Computed values

| Formula | Space group | Functional | Remark | Transverse speed of sound in a polycrystal [km/s] | Elastic Debye temperature [K] |
|---|---|---|---|---|---|
| Ca$_{2}$Mg$_{2}$Au$_{4}$AlGa | No. 21 | PET-OMat-S (machine-learned potential) | - | 1.369 | 165.0 |
| ScTaO4 | C2/m | HSE06 hybrid DFT | - | 3.189 | 446.9 |
| Al$_{2}$Ga$_{3}$N$_{5}$ | No. 44 | DFT (PBEsol) | - | 4.696 | 698.6 |
| La$_{3}$YBi$_{2}$Sb$_{2}$ | No. 65 | PET-OMat-S (machine-learned potential) | - | 1.881 | 191.4 |
| La2PdRh | Pm | r2SCAN meta-GGA | - | 1.473 | 170.7 |
| Ti$_{4}$Ga$_{2}$Sn$_{3}$Ge$_{3}$ | No. 8 | MACE-MPA-0 (machine-learned potential) | - | 3.062 | 387.9 |
| Mg$_{3}$CdTa$_{4}$Cu$_{16}$ | No. 215 | PET-OMAD-S (machine-learned potential) | - | 2.420 | 339.9 |
| GaAl$_{3}$P$_{3}$As | No. 6 | r2SCAN meta-GGA | - | 4.034 | 483.4 |
| Al2AsSb | P-4m2 | DFT (PBEsol) | - | 2.888 | 323.4 |
| LiGaSSe | No. 24 | DFT (PBEsol) | - | 2.308 | 277.1 |
| FeRu$_{4}$CoAl$_{6}$ | No. 38 | PET-OMat-S (machine-learned potential) | not the ground state | 3.455 | 486.9 |
| CaZnAs | No. 12 | DFT (PBEsol) | - | 2.441 | 289.3 |
| Gd$_{3}$CsNa$_{2}$S$_{6}$ | No. 12 | r2SCAN meta-GGA | - | 2.336 | 259.8 |
| BaSrCa$_{2}$S$_{4}$ | No. 65 | PET-OMAD-S+D3(BJ) (machine-learned potential) | - | 3.121 | 352.3 |
| Hf$_{4}$IrRh$_{3}$As$_{4}$ | No. 215 | PET-OMat-S+D3(BJ) (machine-learned potential) | - | 2.282 | 289.6 |
| Ga2Al3Sb5 | C2 | r2SCAN meta-GGA | - | 2.656 | 284.8 |